Simulation summary

formula, symmetry, method, strongest infrared line [cm-1], strongest infrared line's intensity [km/mol], total infrared intensity [km/mol], highest polar longitudinal frequency [cm-1]
ThMnSe3, "Cmcm, no. 63", r2SCAN and PBEsol+U, 125, 496, 1657, 256
K2Se2, "P-62m, no. 189", r2SCAN+rVV10 and r2SCAN, 143, 93.0, 250, 177
K3SiNO3F6, "P63/mmc, no. 194", r²SCAN, 1390, 1690, 4222, 1429
MnB2H8, "P-4n2, no. 118", r2SCAN and HSE06, 2373, 951, 3549, 2421
Na3B3O4(OH)4, Cc, r²SCAN, 2892, 1948, 15467, 3456
KCoAu3(CN)6, P312, r2SCAN and HSE06, 2193, 892, 2106, 2213
BaAu2SnSe4, C2221, r2SCAN+rVV10 and r2SCAN, 218, 281, 866, 236
CuLaBaSe2S, "Cmcm, no. 63", r2SCAN+rVV10 and r2SCAN, 266, 401, 1549, 306
Ti2Ba3O7, "Fmm2, no. 42", r²SCAN, 319, 4171, 16867, 657
Ba4KSb3O, "I4/mcm, no. 140", r2SCAN+rVV10 and r2SCAN, 267, 1167, 3037, 326
K3Na4Si3(BF4)F18, Imm2, r²SCAN, 719, 1343, 8785, 1124
MnI2O6, "P21, no. 4", r2SCAN and HSE06, 719, 1318, 4879, 811
Al2ZnGeN4, "I-42m, no. 121", r²SCAN, 670, 3491, 7505, 858
beta-CoCsO2, -, r2SCAN+U and HSE06, 667, 1476, 3108, 818
InYBa3S6, "R-3c, no. 167", r2SCAN+rVV10 and r2SCAN, 180, 1629, 4798, 313
hexagonal antiperovskite Ba3SbN, P63/mmc, r2SCAN+rVV10 and r2SCAN, 336, 2382, 5000, 394